DFT results

crystal & observed & functional & remark & result \\
\hline
a-Hf$_{0.9}$Y$_{0.1}$O$_{1.67}$N$_{0.19}$–4H-SiC interface & - & r2SCAN with hybrid band edges & a learned potential made the glass; this method failed a lab check: barrier for electrons & electron injection barrier 0.719 eV \\
Pm-3m ThRh$_{3}$ (110) contact on I-42d CuAlS$_{2}$ (101) & - & r2SCAN+rVV10 with HSE06 band edges & this method failed a lab check: a barrier's change between two metals on one substrate & n-SBH 2.02 eV; p-SBH 1.11 eV \\
Sn-terminated SrSnO$_{3}$ (010)/NiAl (110) interface & - & r2SCAN+rVV10 with HSE06 band edges & - & n-SBH 0.32 eV \\
R-3m HgIn (11-20) contact on F-43m BP (100) & - & r2SCAN+rVV10 with HSE06 band edges & this method failed a lab check: a barrier's change between two metals on one substrate & n-SBH 1.18 eV; p-SBH 0.78 eV \\
a-Ta$_{0.6}$Zr$_{0.4}$O$_{2.3}$–GaN interface & - & r2SCAN with hybrid band edges & a learned potential made the glass; this method failed a lab check: barrier for electrons & electron injection barrier 1.30 eV \\
Fd-3m LaRh2(111) on F-43m InSb(111)A & - & r2SCAN+rVV10 with HSE06 band edges & this method failed a lab check: a barrier's change between two metals on one substrate & n-SBH -0.286 eV; p-SBH 0.375 eV \\
BePd/Ga$_{2}$AsSb (001) & - & r2SCAN with HSE06 band edges & this method failed its lab check & n-SBH 0.14 eV; p-SBH 0.28 eV \\
Pm-3m RuAl(100) on Fm-3m MgO(100), fit 2 & - & r2SCAN+rVV10 with HSE06 band edges & this method failed a lab check: a barrier's change between two metals on one substrate & n-SBH 3.12 eV; p-SBH 3.57 eV \\
Ca(111) on YVO4(100) (zircon structure) & - & r2SCAN+rVV10 with HSE06 band edges & - & n-SBH 0.08 eV \\
I4/mcm TiSb$_{2}$ (110) contact on Pmc2$_{1}$ AlGaN$_{2}$ (100) [wurtzite (11-20)] & - & r2SCAN+rVV10 with HSE06 band edges & this method failed a lab check: a barrier's change between two metals on one substrate & n-SBH 1.41 eV; p-SBH 2.98 eV \\
Ag/GaAs (110) & Ag on GaAs: Schottky barrier for electrons = 0.88 eV (n-type, typical value), Schottky barrier for holes = 0.63 eV (300 K, typical value, clean interface, zero field) & r2SCAN with HSE06 band edges & this method failed a lab check: a barrier's change between two contacts on one III–V crystal; this method failed a lab check: a barrier's change between two nitrides or other such compounds on Si or Ge & n-SBH 0.73 eV; p-SBH 0.50 eV \\
Fm-3m Au (111) contact on I4/mmm KAgO (101) & - & r2SCAN+rVV10 with HSE06 band edges & this method failed a lab check: a barrier's change between two metals on one substrate & n-SBH 1.63 eV; p-SBH 1.33 eV \\
a-SiO$_{1.71}$N$_{0.19}$–WS$_{2}$ monolayer interface & - & r2SCAN with hybrid band edges & a learned potential made the glass; this method failed its lab check & electron injection barrier 2.929 eV; hole injection barrier 3.527 eV \\
La/InGaAs$_{2}$ (110) & - & r2SCAN with HSE06 band edges & this method failed a lab check: a barrier's change between two contacts on one III–V crystal; this method failed a lab check: a barrier's change between two nitrides or other such compounds on Si or Ge & n-SBH 0.15 eV; p-SBH 0.37 eV \\
MoSi$_{2}$/Si (110), with Al segregated at the interface & - & r2SCAN with HSE06 band edges & this method failed its lab check & n-SBH 0.53 eV; p-SBH 0.59 eV \\
R-3m PdCoO$_{2}$ (01-12) contact on P-4m2 AlInAs$_{2}$ (100) [zincblende (110)] & - & r2SCAN+rVV10 with HSE06 band edges & this method failed a lab check: a barrier's change between two metals on one substrate & n-SBH 0.57 eV; p-SBH 0.83 eV \\